First-principles data

Task: estimate the Boltzmann equation in the hybrid HSE06 result for AlZnGd3S7 in P63, hexagonal (temperature: 300).
Answer: HSE06 mean relative line width of the phonon modes at room temperature from the Peierls-Boltzmann equation 3.90 % and relative coherence contribution to the lattice thermal conductivity at room temperature (BTE, HSE06) 31.07 %